Compound & Space group & Case & Theory & Remark & Result \\
\hline
2D heterostructure CdI$_{2}$/SnSe$_{2}$ & - & - & r2SCAN+rVV10 & - & interface binding energy 10.6 meV/Å^2; d$_{int}$ 3.67 Å; potential step due to the interface dipole -0.0685 eV \\
CsK2CrO4 & I-42m & - & r2SCAN+U & - & oxygen electric field gradient (V$_{zz}$) 3.92 ×10²¹ V/m²; η$_{Q}$(O) 0.78; magnitude of the O quadrupole coupling constant 2.42 MHz; highest nuclear quadrupole resonance frequency of oxygen 0.665 MHz \\
PdSr$_{2}$Sb$_{3}$ & Pmm2 & - & r2SCAN+rVV10 & - & σ$_{abs}$/V for a small spherical nanoparticle in water at λ = 400–700 nm 14 μm²/μm³; σ$_{abs}$/V for a small spherical nanoparticle in water at λ = 700–1350 nm 8.4 μm²/μm³ \\
OsTe$_{2}$ (osmium ditelluride) & Pnnm & N substitutional on Te, in the growth that favours it most & r2SCAN with HSE06 band edges & further charges may be stable & defect formation energy at mid-gap 4.84 eV \\
(10$\bar{1}$0)-oriented Fe$_{6}$SiGe$_{2}$ surface & P$\bar{6}$2m & 22.3 Å film & GGA-PBEsol & - & average nearest-neighbor distance 2.352 Å; film thickness measured between the outermost atomic centers 20.94 Å; shortest interatomic distance 2.252 Å \\
Fe2HfF8 & I-42m & - & r2SCAN+U & - & absolute local spin moment on Fe including SOC 3.46 Bohr magnetons \\
ZrHf$_{3}$As$_{2}$P$_{2}$ & P3m1 & - & r²SCAN & - & modulus of elasticity in shear 84.9 GPa; elastic modulus 212 GPa; Poisson ratio 0.25; ρ 9.21 g cm⁻³; incompressibility K 141 GPa; universal anisotropy index A^U 0.67 \\
FePd5As & P4/mmm & - & r²SCAN & - & bulk elastic modulus 172 GPa \\
GaAuV$_{2}$ & P4/mmm & - & r²SCAN & - & calculated energy gap including spin-orbit interaction 0.00 eV \\
Zn$_{2}$Rh$_{3}$Cr & Cmmm & - & r²SCAN & - & atomic volume 13.3 Å³/atom \\
SnCdK$_{2}$ & Cmcm & - & r²SCAN & - & energy above the convex hull 0.0 meV/atom; crystal binding energy relative to isolated atoms 1.80 eV per atom; ρ 3.39 g cm⁻³; formation energy with SOC -0.295 eV per atom \\
Sn$_{2}$MgO$_{5}$ & Cmcm & at 300 K & r²SCAN & - & cubic force at classical thermal amplitudes (% of harmonic) 14; % of heat-carrying phonon scattering from 4ph processes 9; percent of lattice heat conduction due to interband phonon tunneling 3 \\
Pb2Cd2SSe3 & Cm & - & GLLB-SC & doubtful & m$_{e}$* 0.22 mₑ \\
Zr2Sn3S10 & P-3m1 & - & HSE06+D3(BJ) & - & m$_{e}$* 0.57 mₑ \\
YWN2 & Pnma & (103) surface & r²SCAN & - & workfunction 3.78 eV \\
InGeS3 & C2/m & electrons & HSE06 + spin-orbit coupling & - & absolute Seebeck coefficient S(T = 900 K) at doping level N = 1e+18 cm⁻³ -606 μV/K; absolute Seebeck coefficient S(T = 900 K) at doping level N = 1e+19 cm⁻³ -409 μV/K; absolute Seebeck coefficient S(T = 900 K) at doping level N = 1e+20 cm⁻³ -220 μV/K; absolute Seebeck coefficient S(T = 900 K) at doping level N = 1e+21 cm⁻³ -68 μV/K \\
Sn$_{3}$Ge$_{3}$S$_{4}$Se$_{8}$ & - & two-dimensional crystal & LDA & doubtful: it includes the strain energy of another functional's geometry & mixing energy relative to isostructural Sn$_{3}$S$_{2}$Se$_{4}$ and Ge$_{3}$S$_{2}$Se$_{4}$ sheets 21.89 meV/atom \\
B20 RuGe & - & In substitutional on Ge & r2SCAN with HSE06 band edges & - & charge-state transition level (-/0) referenced to the VBM 0.01 eV; charge-state transition level (-/0) under the CBM 0.60 eV \\
PdCsO$_{6}$Cl & P312 & - & MACE-MPA-0+D3(BJ) (machine-learned potential) & - & atomic volume 16.0 Å³/atom \\
AlCu$_{2}$BiSe$_{4}$ & I$\bar{4}$2m & - & r2SCAN+rVV10 & - & atomic volume 24.1 Å³/atom \\
C$_{14}$H$_{16}$N$_{14}$Zn & C2/m & - & r2SCAN+rVV10 & - & zinc electric field gradient (V$_{zz}$) 2.23 ×10²¹ V/m²; η$_{Q}$(Zn) 0.46; magnitude of the Zn quadrupole coupling constant 6.57 MHz; highest nuclear quadrupole resonance frequency of zinc 1.90 MHz \\
BaP$_{6}$N$_{12}$H$_{4}$ & Fmm2 & - & r²SCAN & - & energy above the convex hull 0.0 meV/atom; crystal binding energy relative to isolated atoms 4.56 eV per atom; ρ 3.19 g cm⁻³ \\
MnVSn2Se8 & P-1 & - & PBEsol+DMFT & not the ground state & largest lasting magnetic moment of any d shell in the paramagnetic regime 3.269 Bohr magnetons; maximum equal-time d-shell moment 3.487 Bohr magnetons \\
film of Zr$_{3}$Cu$_{4}$Si$_{2}$ on InAlAs$_{2}$(001) & - & - & r²SCAN & - & energy per unit interface area 0.39 J/m^2 \\
MnTi & Pm$\bar{3}$m & - & r²SCAN & - & heat of formation -0.12 eV per atom \\
V$_{4}$O$_{5}$ & I4/m & - & r2SCAN+U & - & spin polarisation of the current along its most favourable direction 0.00 %; maximal altermagnetic spin-splitting energy 0.00 eV; average altermagnetic spin splitting 0.000 eV; energy by which the lowest altermagnetic ordering is favored over its best non-AM competitor -25.5 meV per magnetic atom \\
RhPbKBr$_{6}$ & P$\bar{3}$1c & - & r2SCAN+rVV10 & - & energy above the convex hull 77 meV/atom; crystal binding energy relative to isolated atoms 3.06 eV per atom; ρ 4.66 g cm⁻³; formation energy with SOC -0.943 eV per atom \\
Sr$_{4}$O$_{4}$Se$_{3}$ & Pm & - & r²SCAN & - & electron Fröhlich coupling constant 2.61; electron-polaron binding energy E$_{b}$ 89 meV; polaron mass for electrons 0.97 mₑ; α$_{h}$ 4.21; binding energy of the hole polaron 148 meV; average longitudinal optical (LO) phonon energy 33 meV \\
chalcopyrite cadmium germanium phosphide & - & P interstitial & r2SCAN with HSE06 band edges & - & unpaired electron number in the q = +1 state 0.00; unpaired electron number in the q = 0 state 1; unpaired electron number in the q = -1 state 0.00 \\
Cu$_{2}$NbTiSi$_{4}$ & P4mm & - & r²SCAN & metallic, and in good metals electrons carry most of the heat & κ$_{el}$ at 300 K from the Wiedemann–Franz relation 38 W/(m K); K/G 1.40; speed of longitudinal sound waves 7.33 km s⁻¹; transverse speed of sound 4.43 km s⁻¹; average sound velocity 4.90 km s⁻¹; T$_{Debye}$ 608 K; minimum lattice thermal conductivity κ$_{min}$ 1.6 W/(m K) \\
V3Pt on GaN(10-10) & - & - & r2SCAN with HSE06 band edges & this method failed its lab check & n-type barrier height 0.79 eV; p-type barrier height 2.36 eV \\
RhFeTa$_{4}$ & P4/mcc & - & r²SCAN & - & Ta 5d contribution to N(E$_{F}$) in states per eV per Ta atom 0.67; Fe 3d contribution to N(E$_{F}$) in states per eV per Fe atom 0.55; Rh 4d contribution to N(E$_{F}$) in states per eV per Rh atom 0.24 \\